Computed values

When Na₃Mg₂Zn₂Al₃S₁₀ (space group #122) is calculated with r²SCAN, the lattice mismatch strain on InP(001) (best symmetry-preserving match) is 0.5 %, the minimum coincidence cell area A_min on InP(001) for misfit up to 2% is 35 Å², the in-plane strain for the best simple symmetry-conserving match to (001)-oriented InP is 0.5 % and the misfit strain for the best simple lattice match to InP(001) is 0.5 %.